Calculated properties

Crystal & Symmetry & Case & Method & Remark & Result \\
\hline
chalcopyrite CdSiP2 & - & P_i & HSE & - & no-phonon line energy for electron trapping by the defect in charge state +1 1.09 eV; E_rel (e⁻ capture at q = +1) 1.17 eV \\
Pm2 Rb2 S6 U1 & C2/m & - & r²SCAN+rVV10 & 4f levels left out & energy above the convex hull 21 meV/atom; crystallographic density D_x 4.38 g/cm³; M_tot (excl. 4f) 0.00 μB per formula unit \\
Ba2 Bi1 Hg1 Sb1 & Cmc2_1 & Se_Sb, on 1 of 6 sublattice sites & HSE & - & calculated maximum gap around the Fermi energy 0.247 eV; calculated HOMO-LUMO energy gap ΔE_HL 0.000 eV \\
Cu1 Sb1 Zn1 & F-43m & - & r²SCAN & - & nearest-neighbour Cu–Sb distance 2.62 Å; nearest-neighbour Cu–Zn distance 2.62 Å \\
GaAlN2 & P3m1 & - & r²SCAN & - & powder d_eff 1.21 pm/V; d_max for E(2ω) ∥ E(ω) 1.78 pm/V; Miller coefficient 0.023 pm/V \\
Cd1 Mg2 Te4 Zn1 & R3m & - & GGA-PBEsol & - & cell volume per atom 25.3 Å³ per atom \\
ZrTa6C7 & C2/m & - & WC & - & mean density of states in a window of roughly ±0.4 eV centred on E_F 0.297 states/eV per atom \\
Sb1 Se2 & C2/m & (001) biaxial strain, ε = -1% & PET-OMAD-S+D3(BJ) (machine-learned potential) & - & strain energy 1.478 meV/atom; mean in-plane stress σ_∥ (positive = tensile) -0.976 GPa \\